Computed values

formula	symmetry	system	expt.	functional	remark	result
NbV₂O₆	P3̄1m, #162	double counting: following, kelvin: 600	-	PBEsol+DMFT at 600 K, paramagnetic	-	paramagnet's gap by DMFT 0.0 eV; mass enhancement by DMFT 3.0; electronic heat capacity coefficient γ by DMFT, per formula unit 76.9 mJ/(mol K²); paramagnet's largest lasting local moment along one axis by DMFT 1.2 μB; largest instantaneous local moment along one axis by DMFT 1.79 μB
LaBiAl₂O₆	R3, #146	-	-	HSE	-	static permittivity 58
Hg₃O₂F₂	P1̄, #2	-	-	r2SCAN+D4	-	calculated band gap 1.1 eV
CuPt-ordered InAlP₂	-	-	Al0.5In0.5P (alloy, F-43m): smallest direct gap = 2.61 eV (film, 6e+17 carriers per cm³, p-type cladding layer in laser structure, photoreflectance)	GW (G₀W₀@PBE)	-	calculated band gap 2.0 eV
BiAlTe	R-3m	-	-	optB86b-vdW	-	net moment 0.0 μB per atom
GdLuOsPt	F4̄3m, #216	-	-	r²SCAN	-	energy of formation -0.7 eV per atom
HfSiTe	P4/nmm, #129	-	-	r2SCAN, for the best-conducting or the mean polarisation	-	energy of the lowest plasmon for the best-conducting or the mean polarisation 18.60 eV
LaSb₂O₄Cl	P4/mmm, #123	-	-	r²SCAN	-	energy of formation -2.1 eV per atom
half-Heusler TiNiGe	F4̄3m, #216	-	-	GGA-PBE	-	volume 15 Å³ per atom
BaMgAsH	Pmn2₁, #31	-	-	r²SCAN	-	density 4.42 g/cm³; cohesive energy 3.23 eV/atom
C₃N₃Cl₃	C2/c, #15	-	-	r2SCAN+D4	-	energy of formation 0.0 eV per atom
SnS (dopant: Na, doping density: 10^18.3/cm³, growth: 350 °C at anion share 1)	-	-	-	HSE (33% exact exchange)	-	acceptor level 0.00140 eV
(110)-oriented BaSm₂PtO₅ surface	P4/mbm, #127	-	-	r²SCAN	-	surface energy 1.5 J/m²
CaRuN	P42/mmc	-	-	r²SCAN	-	volume 16 Å³ per atom
LaMnZn2	P4/mmm	-2% uniaxial strain along [100]	-	GGA-PBEsol	-	lattice constant c 7.176 Å; density 7.378 g/cm³; mean distance to the nearest neighbour 2.744 Å; shortest distance from La to its first shell of neighbours 3.133 Å; longest distance from La to its first shell of neighbours 3.588 Å; mean transverse strain 0.876 %
Zr₂CS MAX phase	P6₃/mmc, #194	-	-	PBEsol with the coupling to phonons	-	Sommerfeld coefficient γ 1.73 mJ/(mol K²)
ZrVN	P4/nmm, #129	-	-	PET-OMAD-S (machine-learned potential)	-	energy of formation -1.3 eV per atom
CaZn₂Sb₂	P3̄m1, #164	-	-	GGA-PBEsol	without LO-TO splitting	top optical phonon 185 cm⁻¹
BiSbTe3	R3m	sheet, 2 layers	-	PBE+D3(BJ)	-	cleavage energy 0.5 J/m²
Ca₂Pd₂Al	C2/c, #15	-	-	r²SCAN	-	density 4.91 g/cm³; cohesive energy 3.98 eV/atom; states at Fermi level 0.29 per eV per atom
antifluorite Mg2Sn	Fm-3m	-	-	GGA-PBEsol	-	density of states within about 0.4 eV of the Fermi level 0.127 states/eV per atom
RbNa₂SbS₄	I4̄2m, #121	-	-	r2SCAN+rVV10	-	density 2.85 g/cm³; energy above competing phases -9 meV/atom; cohesive energy 3.27 eV/atom
NiAs-type FeN	P63/mmc	-	-	r²SCAN	-	energy of formation 0.0 eV per atom
fcc Cu	-	+0.75% isotropic strain within the (001) plane	-	GFN1-xTB (tight binding)	-	energy relative to the unstrained cell 0.219 meV/atom; mean in-plane stress, positive in tension 0.296 GPa